First-principles data

tetragonal Sc₂Ti₂Ge₂C in I4/mmm by r2SCAN meta-GGA -> Fermi-level DOS projected onto Sc 3d orbitals (per eV per Sc atom) 0.65, Fermi-level DOS projected onto Ti 3d orbitals (per eV per Ti atom) 0.94, Fermi-level DOS projected onto Ge 4s orbitals (per eV per Ge atom) 0.006, Fermi-level DOS projected onto Ge 4p orbitals (per eV per Ge atom) 0.096, Fermi-level DOS projected onto C 2p orbitals (per eV per C atom) 0.063
orthorhombic HfCoRhCu in Pmmm by r2SCAN meta-GGA -> Fermi-level DOS projected onto Hf 5d orbitals (per eV per Hf atom) 0.14, Fermi-level DOS projected onto Co 3d orbitals (per eV per Co atom) 0.84, Fermi-level DOS projected onto Rh 4d orbitals (per eV per Rh atom) 0.29, Fermi-level DOS projected onto Cu 3d orbitals (per eV per Cu atom) 0.072